DFT results

At the r2SCAN+rVV10 level, orthorhombic SrNbO₃ (010)/hexagonal Cr₂AlC (0001) shows a work of separation of 3.34 J/m², a shortest distance across of 1.98 Å and a contact potential of -2.50 eV.
At the GGA-PBEsol level, Zn2LaS3 (P-3m1) shows a formation energy of -1.01 eV per atom.
According to r2SCAN+rVV10, Ir(001) on ZrO2(001) (tetragonal zirconia structure) (remark: this method failed a lab check: a work of adhesion's change between two substrates) has a work of separation of 1.88 J/m², a work of adhesion (at most twice the metal's surface energy) of 1.88 J/m² and a contact angle of 118 degrees.
At the r2SCAN+rVV10 level, hexagonal GaN (101̄0)/tetragonal Ca₄Sb₂O (001) shows a work of separation of 0.987 J/m², a shortest distance across of 2.32 Å and an interface dipole of 0.528 eV.
At the r²SCAN level, the (130) surface of BaIn4O7 (Cmcm) shows a surface ionization energy of 5.10 eV.
At the r²SCAN level, V_Zn× (8-fold site) in monoclinic Sc₃Pt₂Zn₉ (C2/m) (calculated in a cell of 28 atoms) shows a density of states within about 0.4 eV of the Fermi level of 0.508 states/eV per atom.
At the r2SCAN and r2SCAN+rVV10 level, Sr2CaBiN (P4/mmm) shows a static dielectric constant of 28.3.
At the r²SCAN level, tetragonal V₅Si₃ (T/K = 600) shows a cubic forces at classical thermal displacements percent of harmonic of 18, a four phonon percent of heat carrying phonons scattering of 8 and a tunnelling percent of conductivity of 7.
At the Boltzmann equation in r2SCAN level, AlSiAs (Pmn21) (temperature: 300) shows a mean lattice thermal conductivity in r2SCAN at 300 K of 41.4 W/(m K), a lattice thermal conductivity in its worst direction at 300 K by the Boltzmann equation in r2SCAN of 28.42 W/(m K), a ratio of the best direction's lattice thermal conductivity to the worst's at 300 K by the Boltzmann equation in r2SCAN of 2.02, a mean width of the phonons, as a share of their frequency, at 300 K by the Boltzmann equation in r2SCAN of 0.29 % and a share of the lattice thermal conductivity that is tunnelling between modes at 300 K by the Boltzmann equation in r2SCAN of 0.53 %.
According to r²SCAN, tetragonal La₂CoAl₄Ge₂ (I4/mmm) has a bulk modulus of 83 GPa.
At the r²SCAN level, tetragonal MgPd₁₂Ag₃ (P4/mmm) shows a permittivity at 633 nm (ε1) of -10 and a permittivity at 633 nm (ε2) of 17.
At the r²SCAN level, rhombohedral Al₄C₃ (R3̄m) (-4.5% [11̄00] uniaxial strain, lateral dimensions fixed) shows an energy relative to the unstrained cell of 27.50 meV/atom and a uniaxial stress, positive in tension of -17.66 GPa.
At the r²SCAN level, a (101̄1)-oriented surface of rhombohedral In₃GaO₆ (R3̄) (top layer half a plane of Ga, then O) shows an outer atoms move out from slab middle (Ga) of -0.23 Å.
At the r²SCAN level, Ca4Al2Si2O11 (C2) (at 300 K) shows a cubic forces at classical thermal displacements percent of harmonic of 13, a four phonon percent of heat carrying phonons scattering of 13 and a tunnelling percent of conductivity of 26.
According to r2SCAN+U, triclinic NaTi₈O₁₃ (P1) has an energy above hull of 39 meV/atom and a density of 4.00 g/cm³.
According to r²SCAN, orthorhombic TaNbNi₄Ir₂ (Amm2) has a shear modulus of 114 GPa, a Young's modulus of 300 GPa, a Poisson ratio of 0.31, a density of 14.1 g/cm³, a hydrostatic bulk modulus of 270 GPa and a universal anisotropy index of 0.24.